Simulation summary

CaMg2Bi2 [P-3m1] by DFT-PBEsol => conventional cell volume (Z = 1) 147.4 Å³, volume per atom 29.48 Å³
BaCdZnF6 [Cmcm] by DFT (r2SCAN) => conventional cell volume 502.6 Å³, number of formula units Z 4, volume per atom 13.96 Å³
C16H22O8 [P-1] by MACE-MPA-0+D3(BJ) (machine-learned potential) => conventional cell volume 448.0 Å³, number of formula units Z 1
NiPtP [Pmn21] by DFT (r2SCAN) => conventional cell volume 81.06 Å³, number of atoms in the cell 6, volume per atom 13.51 Å³
SbPOCl8 [Pnma] by HSE06+D3(BJ) => conventional cell volume 1139 Å³, number of formula units Z 4
CaZn(CO3)2 [R32] by hybrid DFT (HSE06) => conventional cell volume (hexagonal axes, 30 atoms) 331.5 Å³
CdTe [R3m] by PBEsol+D3(BJ) => conventional cell volume (hexagonal axes, Z = 9) 603.1 Å³, volume per atom 33.50 Å³
antiperovskite Li3SeH by DFT-PBEsol => conventional cell volume 59.53 Å³, number of atoms in the cell 5
Ti3CuAl2 [P2/m] by DFT (r2SCAN) => conventional cell volume 184.2 Å³, number of atoms in the cell 12, volume per atom 15.35 Å³
Rb2PtGe2 [P-1] by r2SCAN+rVV10 => conventional cell volume 290.0 Å³, number of formula units Z 2, volume per atom 29.00 Å³
KAuS [Cmcm] by DFT-PBEsol => conventional cell volume (12 atoms) 322.8 Å³
HfIrAu2 [P4/mmm] by vdW-DF3-opt2 => conventional cell volume (4 atoms) 67.78 Å³
LaNi2Rh3 [P6/mmm] by DFT (r2SCAN) => conventional cell volume 95.94 Å³, number of formula units Z 1
AgBr [F-43m] by DFT-PBEsol => conventional cell volume (Z = 4) 231.1 Å³
CaB6 [Pm-3m] by DFT-PBEsol => conventional cell volume (Z = 1) 70.37 Å³
ZrCoPd2 [Cm] by DFT (r2SCAN) => conventional cell volume (144 atoms) 2190 Å³, volume per atom 15.21 Å³
ZrOs2 [I4/mmm] by DFT-PBE => conventional cell volume 100.4 Å³, number of atoms in the cell 6
W4AlGe [I422] by DFT (r2SCAN) => conventional cell volume 182.5 Å³, number of formula units Z 2
ScMnFe2C [P4/mmm] by DFT-PBEsol => conventional cell volume (Z = 1) 55.89 Å³
BaAgGe3 [Fmm2] by PET-MAD-S 1.6 (machine-learned potential) => conventional cell volume (20 atoms) 461.1 Å³, volume per atom 23.05 Å³
TaNb3As2P2 [Cm] by DFT (r2SCAN) => conventional cell volume (16 atoms) 267.2 Å³
AlSi [P21/m] by DFT (r2SCAN) => conventional cell volume 65.17 Å³, number of atoms in the cell 4
Ti2Ga [P63/mmc] by AM05 => conventional cell volume (Z = 2) 93.36 Å³
LaCu2 [P6/mmm] by DFT (r2SCAN) => conventional cell volume (Z = 1) 61.92 Å³
TaMnPd6 [P4/mmm] by DFT (r2SCAN) => conventional cell volume (8 atoms) 120.5 Å³, volume per atom 15.06 Å³
B4P3N [P-43m] by PBE+D3 => conventional cell volume (8 atoms) 80.67 Å³
SrCa2Al [P4/mmm] by PET-OMat-S (machine-learned potential) => conventional cell volume 145.5 Å³, number of atoms in the cell 4
La2AsSe [P4/mmm] by N12 => conventional cell volume (4 atoms) 111.5 Å³
Pr4Ru3Rh12Hg9B8 [P6/mmm] by DFT (r2SCAN) => conventional cell volume (36 atoms) 599.8 Å³, volume per atom 16.66 Å³
AgLi2AsTe4 [I-42m] by SG4 => conventional cell volume (16 atoms) 464.4 Å³
Ca2InN [Cmcm] by DFT (r2SCAN) => conventional cell volume (Z = 4) 351.2 Å³
Bi2Te2S [C2/m] by DFT (LDA) => conventional cell volume 301.8 Å³, number of atoms in the cell 10